- Ba3OS2 in P-3m1: SevenNet-0 (machine-learned potential) C44 29.52 GPa, ν (Hill average) 0.317, polycrystalline longitudinal sound velocity 4.081 km/s, vt (polycrystal) 2.111 km/s, θD from elastic constants 228.4 K
- Sc5Ga2O2 in Imma: DFT (r2SCAN) computed bandgap energy 0.00 eV
- LaAuS2 in Pbcm, orthorhombic: DFT (r2SCAN) ΔE(VB1–VB2) 0.18 eV
- BiAsTeSe2 in R3m, rhombohedral, holes: r2SCAN + SOC (remark: The undoped crystal's own electrons and holes change the coefficient by 10 μV/K or more up to 10¹⁸ per cm³ at 300 K, up to 10¹⁹ at 600 K and up to 10²⁰ at 900 K, and the second set's often at heavier doping and lower temperature too. Those values, of which some even have their sign reversed, hang on the gap, and on giving electrons and holes the same relaxation time. r2SCAN usually makes a gap too narrow. HSE06 gives these bands a gap of 0.24 eV) S (300 K, doping 1e+18 cm⁻³) 294 uV/K, S (300 K, doping 1e+19 cm⁻³) 228 uV/K, S (300 K, doping 1e+20 cm⁻³) 148 uV/K, S (300 K, doping 1e+21 cm⁻³) 41 uV/K